Simulation summary

[GGA-PBEsol] N3 Nb1 Zr2 (Immm): cell volume V (Z = 2) = 136.2 Å³
[PET-MAD-S 1.6 (machine-learned potential)] Hf1 N2 Zr1 (P-6m2): cell volume V = 47.09 Å³, number of formula units Z = 1
[optB88-vdW] W2Mo2Si7Ge (I4mm): cell volume V = 338.0 Å³, number of atoms in the cell = 24, volume per atom = 14.08 Å³
[AM05] MgHfAu2 (Fm-3m): cell volume V = 287.4 Å³, number of atoms in the cell = 16